Task: estimate the PET-MAD-S 1.6 (machine-learned potential) result for rhombohedral InGa₄P₂As₃ [No. 160].
Answer: lowest zone-centre optic mode frequency (negative when imaginary) 42.14 cm-1